r2SCAN+rVV10 gives a two-layer WFeCl5 slab (remark: this method failed a lab check: normal stiffness) an interlayer normal stiffness of 51.7 GPa/nm.
r2SCAN gives monoclinic Ba6NiIn2 (P21/c, No. 14) a number of electrons per f.u. not assigned to any atom of 0.23.
r2SCAN + SOC predicts that holes in HfZrTiNi3PdAs4 (Pm) (remark: The undoped crystal's own electrons and holes change the coefficient by 10 μV/K or more up to 10²⁰ per cm³ at 300 K, up to 10²¹ at 600 K and up to 10²¹ at 900 K, and the second set's often at heavier doping and lower temperature too. Those values, of which some even have their sign reversed, hang on the overlap, and on giving electrons and holes the same relaxation time. r2SCAN can close a real gap. HSE06 gives these bands no gap) has a 300 K Seebeck coefficient when doped to 1e+18 carriers per cubic centimeter of -6 μV K⁻¹, a 300 K Seebeck coefficient when doped to 1e+19 carriers per cubic centimeter of -5 μV K⁻¹, a 300 K Seebeck coefficient when doped to 1e+20 carriers per cubic centimeter of 4 μV K⁻¹ and a 300 K Seebeck coefficient when doped to 1e+21 carriers per cubic centimeter of 38 μV K⁻¹.
r2SCAN gives orthorhombic VRu3P2 (Pmc21, No. 26) a shear modulus μ of 112 GPa, a tensile modulus of 291 GPa, a Poisson coefficient of 0.30, a density ρ of 8.79 g/cm3, a bulk modulus (K) of 239 GPa and an A_U of 0.14.
r2SCAN with HSE06 band edges predicts that β-TaON (P21/c) has a p-type doping limit above the VBM of 2.07 eV and a depth of the n-type pinning level below E_C of -0.29 eV.
r2SCAN gives rhombohedral Na4Mn3PaSe8 (R-3m, No. 166) a size of the spin moment per manganese atom with spin-orbit interaction included of 4.29 μ_B, a size of the spin moment per protactinium atom with spin-orbit interaction included of 0.17 μ_B and a spin contribution to the total magnetic moment with SOC of 13.99 μB per formula unit.
LDA predicts that monoclinic NaAuBaTeSe (P2, No. 3) ([010] axis strained by -2.4%, remaining dimensions unchanged) has a theoretical direct gap E_g,dir of 2.053 eV.
r2SCAN gives the (001) surface of Ni4Au2Si7 (C2/m) (ending in half a plane of Si over Au) an electron work function of 4.90 eV.